Calculations on Mg2Ga3Al2 (P-1) with r²SCAN yield an elastic constant (C45) of -0.1 GPa, an elastic constant (C46) of -0.7 GPa and an elastic constant (C56) of -0.2 GPa.